First-principles data

CsNaLi$_3$Cl$_5$ (space group Pm) by PBE0 → unit cell volume (10 atoms) 249.8 Å³
Rb$_2$CeY$_2$S$_6$ (space group C2/m) by r2SCAN+rVV10 → unit cell volume (22 atoms) 649.7 Å³
V6Mo5In (space group Immm) by r2SCAN meta-GGA → unit cell volume (Z = 2) 352.9 Å³
TiGeSiO$_6$ (space group Ima2) by HSE06 hybrid DFT → unit cell volume 547.9 Å³, number of formula units Z 4
In$_2$AlBN$_4$ (space group I$\bar{4}$) by DFT (PBEsol) → unit cell volume 177.3 Å³, number of formula units Z 2
CaH$_2$S$_2$ (space group P$\bar{3}$m1) by PET-OMat-S+D3(BJ) (machine-learned potential) → unit cell volume 92.19 Å³, number of formula units Z 1
LiCdAl3As4 (space group P-43m) by r2SCAN meta-GGA → unit cell volume 200.1 Å³, number of atoms in the cell 9
WRe$_4$Al (space group F$\bar{4}$3m) by r2SCAN+SOC → unit cell volume 378.3 Å³, number of formula units Z 4
PbAl$_2$ZrSe$_6$ (space group I$\bar{4}$2m) by DFT (PBE) → unit cell volume 461.3 Å³, number of formula units Z 2, volume per atom 23.06 Å³
FePtPdCu (space group F222) by PET-OMat-S (machine-learned potential) → unit cell volume (Z = 4) 222.0 Å³
γ-CuI (space group F-43m) by r2SCAN+D3(BJ) → unit cell volume (8 atoms) 213.4 Å³
Sr2NiO2F2 (space group I4/mmm) by r2SCAN meta-GGA → unit cell volume (Z = 2) 198.1 Å³, volume per atom 14.15 Å³
Na3HTe (space group Pm-3m) by r2SCAN+rVV10 → unit cell volume (Z = 1) 103.6 Å³, volume per atom 20.71 Å³
Al$_5$NP$_4$ (space group R3m) by MACE-MPA-0 (machine-learned potential) → unit cell volume (hexagonal axes) 559.4 Å³, number of formula units Z 3
WZn$_2$Ag (space group P4/mmm) by r2SCAN meta-GGA → unit cell volume (4 atoms) 60.04 Å³, volume per atom 15.01 Å³
Ti$_2$NiB$_2$ (space group Cmmm) by r2SCAN meta-GGA → unit cell volume (10 atoms) 104.6 Å³, volume per atom 10.46 Å³